Calculated properties

* NbW2CN2 in Cm: SevenNet-0 (machine-learned potential) unit-cell volume 128.4 Å³, number of formula units Z 2
* Ag: PBE volume of the unit cell (4 atoms) 71.23 Å³
* La₆Sb₃Se₂S in C2/m: r²SCAN+SOC cell volume V 758.3 Å³, number of atoms in the cell 24
* PdIr₃GeSi₃ in Pm: PBEsol unit cell volume 116.2 Å³, number of atoms in the cell 8, volume per atom 14.53 Å³
* AgGaSiSe₄ in I-4: PBEsol cell volume V (Z = 2) 332.7 Å³, volume per atom 23.77 Å³
* B20 CoGe: PBE unit cell volume (Z = 4) 99.62 Å³
* ZrPt4Hg4 in I4/mmm: PBEsol unit cell volume (18 atoms) 320.2 Å³, volume per atom 17.79 Å³
* Ni₆TiSiGe₃ in P-6m2: HSE06 cell volume 136.0 Å³, number of atoms in the cell 11
* Pb₂MgSe₂Te in Immm: PBE unit cell volume (Z = 2) 344.4 Å³
* Ga₄V₂O₉ in P-3c1: HSE06 conventional cell volume 294.3 Å³, number of formula units Z 2, volume per atom 9.810 Å³
* Ba₂NiRuO₆ in R-3m: r²SCAN+U cell volume V (hexagonal axes) 805.2 Å³, number of atoms in the cell 60
* Cr₃MnAl₂ in P4mm: HSE06 conventional cell volume (Z = 1) 71.50 Å³
* Be₄B in P4/nmm: r2SCAN volume of the unit cell 78.70 Å³, number of atoms in the cell 10, volume per atom 7.870 Å³
* KCu₃Ni₃Sc(P₂O₇)₄ in P1: r²SCAN+U unit cell volume (Z = 1) 484.4 Å³
* ScGeSe in P4/nmm: PBEsol unit cell volume (6 atoms) 113.2 Å³
* Al5N2PAs2 in Imm2: r2SCAN cell volume V (Z = 2) 328.5 Å³, volume per atom 16.42 Å³